Ba2AgAl2 (C2/c, #15); DFT-r2SCAN; imaginary part of the dielectric constant due to interband transitions at 0.5 eV: 29; imaginary part of the dielectric constant due to interband transitions at 0.75 eV: 31; imaginary part of the dielectric constant due to interband transitions at 1 eV: 24; imaginary part of the dielectric constant due to interband transitions at 1.25 eV: 21; imaginary part of the dielectric constant due to interband transitions at 1.5 eV: 21; imaginary part of the dielectric constant due to interband transitions at 2 eV: 16
Ba3Ga2Sn4 (C2/m); DFT-r2SCAN; avg. Bader charge (Ba): 1.22 e; avg. Bader charge (Ga): -0.23 e; avg. Bader charge (Sn): -0.80 e
HfGeS4 (Cmc21), at 300 K; r²SCAN+rVV10; phonon frequency below which 50% of the heat is carried: 57 cm⁻¹; phonon frequency below which 90% of the heat is carried: 125 cm⁻¹
Pt7Ag4 (C2/m, #12); DFT-r2SCAN; CIE 1976 lightness: 87; a*: 1; CIELAB b*: 6; CIELAB chroma: 6
Co4HfNbSi4 (Cmmm, #65), uniaxially strained by +2.4% along [100]; DFT-r2SCAN; lowest q = 0 optical phonon frequency ν_opt (minus sign if imaginary): 113.6 cm⁻¹
HfZr3S8 (R-3m, #166), electron transport; HSE06 with spin–orbit coupling; 600 K Seebeck coefficient when doped to 1e+18 carriers per cubic centimeter: -634 uV/K; 600 K Seebeck coefficient when doped to 1e+19 carriers per cubic centimeter: -437 uV/K; 600 K Seebeck coefficient when doped to 1e+20 carriers per cubic centimeter: -246 uV/K; 600 K Seebeck coefficient when doped to 1e+21 carriers per cubic centimeter: -90 uV/K
Ca2Sn3O8 (C2/m, #12), temperature: 300 K; DFT-r2SCAN; a-axis lattice thermal conductivity of a single 100 nm grain: 4.2 W m-1 K-1; lattice thermal conductivity κL of an individual 100 nm crystallite along the b axis: 6.5 W m-1 K-1; lattice thermal conductivity along the c axis within a single 100 nm grain: 7.3 W m-1 K-1
Cu2TlAlSe4 (I-4, #82); DFT-HSE06; effective mass of electrons: 0.10 m₀
Y2AuGa7 (P4mm); DFT-r2SCAN; avg. Bader charge (Y): 1.70 e; avg. Bader charge (Au): -1.47 e; avg. Bader charge (Ga): -0.28 e
Ir3Zn2 (R-3m, #166); DFT-r2SCAN; absorption cross section per unit volume of a small sphere in water from 400 to 700 nm: 12 μm²/μm³; absorption cross section per unit volume of a small sphere in water from 700 to 1350 nm: 2.9 μm²/μm³
La2MnAgAs2O2 (P-4m2), at 600 K; DFT-r2SCAN; median speed of heat-carrying phonons along the highest-κ direction: 1.8 km s⁻¹; median lifetime of heat-carrying phonons along the direction of highest thermal conductivity: 2.2 ps
1T-ZrS2, electron transport; HSE06 with spin–orbit coupling; 300 K Seebeck coefficient when doped to 1e+18 carriers per cubic centimeter: -598 uV/K; 300 K Seebeck coefficient when doped to 1e+19 carriers per cubic centimeter: -401 uV/K; 300 K Seebeck coefficient when doped to 1e+20 carriers per cubic centimeter: -213 uV/K; 300 K Seebeck coefficient when doped to 1e+21 carriers per cubic centimeter: -82 uV/K
BaSr8CaSi4Se8 (Pmn21, #31); DFT-HSE06; calculated band gap: 1.62 eV
Hf3ZrGe2 (Fmm2, #42); DFT-r2SCAN; avg. Bader charge (Hf): 0.73 e; avg. Bader charge (Zr): 0.99 e; avg. Bader charge (Ge): -1.60 e
Ce2Pd2In (P4/mbm); DFT-r2SCAN; saturation magnetisation μ_0M_s: 0.19 T
Cs(NH3)NH2 (Pnma), Ca on Cs's site; DFT-HSE06; (1+/0) CTL above the VBM: 3.77 eV; (1+/0) CTL below the CBM: 0.16 eV